First-principles data

compound; space group; system; theory; maximum electron drift velocity [10⁷ cm/s]; electric field to reach 90% of the maximum electron drift velocity [kV/cm]; electron peak-velocity field [kV/cm]; drop in electron drift velocity from its peak to its value at twice the peak field [%]; drift velocity of electrons in an electric field of 100 kV/cm [10⁷ cm/s]; average carrier energy for electrons under a 100 kV/cm applied field [eV]
CdZn3S4; I-42m; bands: hse06, direction: fastest, kelvin: 300, field: 100, length: 50; ensemble Monte Carlo (on r2SCAN's valleys corrected by HSE06); 1.94; 56; 71; 34; 1.66; 0.881
AlInMgS₄; I4̄, tetragonal; bands: hse06, direction: fastest, kelvin: 300, field: 100, length: 50; ensemble Monte Carlo (on r2SCAN's valleys corrected by HSE06); 1.45; 120; 170; 27; 1.24; 0.092